* InPd3Si4 in No. 11: r2SCAN meta-GGA total magnetic moment 0.00 μB/formula unit
* Li2MgSiTe4 in No. 82: r2SCAN meta-GGA magnetic moment per formula unit 0.00 μB